DFT results

compound & symmetry & method & result \\
\hline
La$_2$Rh$_4$CuNiB$_2$ & #139 & SevenNet-l3i5 (machine-learned potential) & Hill shear modulus 33.19 GPa; Hill Young's modulus E$_H$ 92.48 GPa; elastic constant C$_{11}$ 194.9 GPa; elastic constant C$_{12}$ 140.9 GPa; elastic constant C$_{13}$ 102.6 GPa; elastic constant C$_{33}$ 216.4 GPa \\
SrBaNI & #164 & PET-MAD-S 1.6 (machine-learned potential) & Hill shear modulus 23.51 GPa; Hill Young's modulus E$_H$ 59.10 GPa; elastic constant C$_{11}$ 69.89 GPa; elastic constant C$_{12}$ 27.22 GPa; elastic constant C$_{13}$ 22.55 GPa; elastic constant C$_{33}$ 80.86 GPa \\
Zr$_2$MoAu & #225 & MACE-MPA-0 (machine-learned potential) & Hill shear modulus 52.68 GPa; Hill Young's modulus E$_H$ 143.0 GPa; elastic constant C$_{11}$ 210.7 GPa; elastic constant C$_{12}$ 145.7 GPa; elastic constant C$_{44}$ 72.81 GPa; polycrystalline Poisson's ratio ν (Hill average) 0.358 \\
SrMg$_2$Y & #225 & PET-OMat-S (machine-learned potential) & Hill shear modulus 13.63 GPa; Hill Young's modulus E$_H$ 35.11 GPa; elastic constant C$_{11}$ 35.88 GPa; elastic constant C$_{12}$ 23.46 GPa; elastic constant C$_{44}$ 22.91 GPa; polycrystalline Poisson's ratio ν (Hill average) 0.288 \\
Cd$_2$Zn$_2$S$_3$Se & #25 & PET-OMat-S (machine-learned potential) & Hill shear modulus 23.36 GPa; Hill Young's modulus E$_H$ 61.65 GPa; polycrystalline Poisson's ratio ν (Hill average) 0.320; polycrystalline P-wave velocity 4.370 km s⁻¹; polycrystalline transverse sound velocity 2.251 km s⁻¹; elastic Debye temperature θ$_D$ 260.5 K \\
Sr$_4$AsP$_3$F$_4$ & #8 & PET-MAD-S 1.6 (machine-learned potential) & Hill shear modulus 26.36 GPa; Hill Young's modulus E$_H$ 68.64 GPa; maximum phonon frequency at Γ (simulation cell) 430.4 cm-1; formation energy referenced to the Cmcm phases of SrAsF and SrPF -5.333 meV/atom; polycrystalline Poisson's ratio ν (Hill average) 0.302; polycrystalline P-wave velocity 4.728 km s⁻¹ \\
Co4Fe & R-3m & MACE-MPA-0 (machine-learned potential) & Hill shear modulus 59.10 GPa; Hill Young's modulus E$_H$ 157.7 GPa; elastic constant C$_{11}$ 288.3 GPa; elastic constant C$_{12}$ 106.9 GPa; elastic constant C$_{13}$ 78.09 GPa; elastic constant C$_{33}$ 319.9 GPa \\
V$_4$ZnInN$_2$ & #187 & SevenNet-0 (machine-learned potential) & Hill shear modulus 32.70 GPa; Hill Young's modulus E$_H$ 90.16 GPa; elastic constant C$_{11}$ 150.8 GPa; elastic constant C$_{12}$ 93.26 GPa; elastic constant C$_{13}$ 110.7 GPa; elastic constant C$_{33}$ 209.1 GPa \\